| Crystal | Space group | Functional | Remark | Result |
|---|---|---|---|---|
| orthorhombic Cs1 H5 N2 | #62 | r2SCAN | elastically unstable | single-crystal elastic constant C11 17.7 GPa; single-crystal elastic constant C12 6.8 GPa; single-crystal elastic constant C13 12.7 GPa; single-crystal elastic constant C22 32.0 GPa; single-crystal elastic constant C23 9.0 GPa; single-crystal elastic constant C33 22.8 GPa |
| monoclinic Cd2 Mg1 Te3 | #9 | r2SCAN+rVV10 and r2SCAN | - | single-crystal elastic constant C46 -5.2 GPa |
| Sr2Mg3Pt2 | C2/m | r2SCAN | - | single-crystal elastic constant C46 0.2 GPa |
| orthorhombic B3 Mo3 Ni1 | #63 | r2SCAN | - | single-crystal elastic constant C44 199 GPa; single-crystal elastic constant C55 226 GPa; single-crystal elastic constant C66 232 GPa |
| orthorhombic Ga1 Si1 Y3 | #65 | r2SCAN | - | single-crystal elastic constant C11 146 GPa; single-crystal elastic constant C12 35.5 GPa; single-crystal elastic constant C13 42.6 GPa; single-crystal elastic constant C22 143 GPa; single-crystal elastic constant C23 48.6 GPa; single-crystal elastic constant C33 108 GPa |
| monoclinic Co1 Mg5 O6 | #12 | r2SCAN+U | - | single-crystal elastic constant C46 -18.2 GPa |
| tetragonal Al1 Ni1 Pt2 | #123 | r2SCAN | - | single-crystal elastic constant C11 348 GPa; single-crystal elastic constant C12 167 GPa; single-crystal elastic constant C13 181 GPa; single-crystal elastic constant C33 304 GPa; single-crystal elastic constant C44 127 GPa; single-crystal elastic constant C66 149 GPa |
| orthorhombic Al4 Fe1 Sc1 | #51 | r2SCAN | - | single-crystal elastic constant C11 153 GPa; single-crystal elastic constant C12 75.1 GPa; single-crystal elastic constant C13 54.1 GPa; single-crystal elastic constant C22 162 GPa; single-crystal elastic constant C23 68.3 GPa; single-crystal elastic constant C33 175 GPa |
| rhombohedral Mo1 S7 Se1 Ta3 | #160 | r2SCAN+rVV10 | - | single-crystal elastic constant C11 204 GPa; single-crystal elastic constant C12 65.3 GPa; single-crystal elastic constant C13 9.3 GPa; single-crystal elastic constant C33 49.3 GPa; single-crystal elastic constant C44 13.0 GPa; single-crystal elastic constant C14 3.1 GPa |
| orthorhombic Al2 In1 Pd1 Pt2 Zr3 | #38 | r2SCAN | - | single-crystal elastic constant C11 186 GPa; single-crystal elastic constant C12 134 GPa; single-crystal elastic constant C13 123 GPa; single-crystal elastic constant C22 244 GPa; single-crystal elastic constant C23 94.4 GPa; single-crystal elastic constant C33 256 GPa |
| NbOBr2 | C2 | r2SCAN+rVV10 | - | single-crystal elastic constant C11 28.5 GPa; single-crystal elastic constant C12 8.6 GPa; single-crystal elastic constant C13 18.1 GPa; single-crystal elastic constant C22 165 GPa; single-crystal elastic constant C23 11.3 GPa; single-crystal elastic constant C33 104 GPa |
| CrVMoO7 | P-1 | r2SCAN+U | - | single-crystal elastic constant C24 -0.5 GPa; single-crystal elastic constant C25 -4.1 GPa; single-crystal elastic constant C26 9.6 GPa; single-crystal elastic constant C34 5.7 GPa; single-crystal elastic constant C35 -24.5 GPa; single-crystal elastic constant C36 0.7 GPa |
| orthorhombic Ba1 Ca1 Sn2 | #63 | r2SCAN | - | single-crystal elastic constant C44 15.2 GPa; single-crystal elastic constant C55 32.9 GPa; single-crystal elastic constant C66 24.7 GPa |
| FePt3Zn2 | P4/mmm | r2SCAN | elastically unstable | single-crystal elastic constant C11 185 GPa; single-crystal elastic constant C12 239 GPa; single-crystal elastic constant C13 157 GPa; single-crystal elastic constant C33 324 GPa; single-crystal elastic constant C44 82.5 GPa; single-crystal elastic constant C66 106 GPa |
| orthorhombic B3 Co1 Mo1 W2 | #63 | r2SCAN | - | single-crystal elastic constant C44 210 GPa; single-crystal elastic constant C55 249 GPa; single-crystal elastic constant C66 247 GPa |
| tetragonal B1 Nb4 Zn1 | #124 | r2SCAN | - | single-crystal elastic constant C11 278 GPa; single-crystal elastic constant C12 143 GPa; single-crystal elastic constant C13 135 GPa; single-crystal elastic constant C33 296 GPa; single-crystal elastic constant C44 127 GPa; single-crystal elastic constant C66 117 GPa |
| C4H4F3LiO6S | P21/c | r2SCAN+rVV10 | - | single-crystal elastic constant C44 3.4 GPa; single-crystal elastic constant C55 8.7 GPa; single-crystal elastic constant C66 7.2 GPa; single-crystal elastic constant C15 -2.6 GPa; single-crystal elastic constant C25 -1.2 GPa; single-crystal elastic constant C35 0.2 GPa |
| K2Li3FeO4 | P21/c | r2SCAN+U | - | single-crystal elastic constant C46 4.6 GPa |
| orthorhombic Ba1 Ge1 Se4 Zn1 | #40 | r2SCAN+rVV10 | - | single-crystal elastic constant C44 20.7 GPa; single-crystal elastic constant C55 13.0 GPa; single-crystal elastic constant C66 15.2 GPa |
| orthorhombic La1 Sn1 Zr2 | #63 | r2SCAN | - | single-crystal elastic constant C44 33.6 GPa; single-crystal elastic constant C55 63.2 GPa; single-crystal elastic constant C66 35.2 GPa |
| tetragonal Er1 Pd2 Si2 | #139 | r2SCAN | - | single-crystal elastic constant C11 212 GPa; single-crystal elastic constant C12 80.5 GPa; single-crystal elastic constant C13 127 GPa; single-crystal elastic constant C33 235 GPa; single-crystal elastic constant C44 68.8 GPa; single-crystal elastic constant C66 46.4 GPa |
| triclinic C22H15Cl2O6P | #1 | r2SCAN+rVV10 | - | single-crystal elastic constant C45 -1.2 GPa; single-crystal elastic constant C46 0.4 GPa; single-crystal elastic constant C56 -2.5 GPa |
| HfTiCSe | P-6m2 | r2SCAN | - | single-crystal elastic constant C11 308 GPa; single-crystal elastic constant C12 89.0 GPa; single-crystal elastic constant C13 94.3 GPa; single-crystal elastic constant C33 330 GPa; single-crystal elastic constant C44 135 GPa |
| orthorhombic Sn1 Y6 Zn5 | #71 | r2SCAN | - | single-crystal elastic constant C11 127 GPa; single-crystal elastic constant C12 50.6 GPa; single-crystal elastic constant C13 23.8 GPa; single-crystal elastic constant C22 102 GPa; single-crystal elastic constant C23 46.4 GPa; single-crystal elastic constant C33 121 GPa |
| Mg2Pt2Ga3 | C2/m | r2SCAN | - | single-crystal elastic constant C44 69.0 GPa; single-crystal elastic constant C55 54.5 GPa; single-crystal elastic constant C66 40.1 GPa; single-crystal elastic constant C15 4.5 GPa; single-crystal elastic constant C25 -3.2 GPa; single-crystal elastic constant C35 37.9 GPa |
| PdCu5Si2 | Immm | r2SCAN | - | single-crystal elastic constant C44 61.0 GPa; single-crystal elastic constant C55 52.0 GPa; single-crystal elastic constant C66 41.1 GPa |
| monoclinic Ga1 Pt2 Sn1 Sr1 | #11 | r2SCAN | elastically unstable | single-crystal elastic constant C44 26.2 GPa; single-crystal elastic constant C55 24.5 GPa; single-crystal elastic constant C66 -1.4 GPa; single-crystal elastic constant C15 7.7 GPa; single-crystal elastic constant C25 -2.5 GPa; single-crystal elastic constant C35 4.3 GPa |
| tetragonal Au2 Pd5 Y1 | #139 | r2SCAN | - | single-crystal elastic constant C11 192 GPa; single-crystal elastic constant C12 113 GPa; single-crystal elastic constant C13 138 GPa; single-crystal elastic constant C33 187 GPa; single-crystal elastic constant C44 73.2 GPa; single-crystal elastic constant C66 48.6 GPa |
| rhombohedral C1 N3 V6 | #146 | r2SCAN | - | single-crystal elastic constant C11 497 GPa; single-crystal elastic constant C12 161 GPa; single-crystal elastic constant C13 218 GPa; single-crystal elastic constant C33 457 GPa; single-crystal elastic constant C44 138 GPa; single-crystal elastic constant C14 -13.2 GPa |
| Ir4InB4 | P42/n | r2SCAN | - | single-crystal elastic constant C11 264 GPa; single-crystal elastic constant C12 197 GPa; single-crystal elastic constant C13 206 GPa; single-crystal elastic constant C33 411 GPa; single-crystal elastic constant C44 75.7 GPa; single-crystal elastic constant C66 84.1 GPa |
| LaRhTe | F-43m | r2SCAN+rVV10 | - | single-crystal elastic constant C11 177 GPa; single-crystal elastic constant C12 56.8 GPa; single-crystal elastic constant C44 24.1 GPa |
| cubic Ga2 N1 Sc6 | #225 | r2SCAN | - | single-crystal elastic constant C11 126 GPa; single-crystal elastic constant C12 65.1 GPa; single-crystal elastic constant C44 63.8 GPa |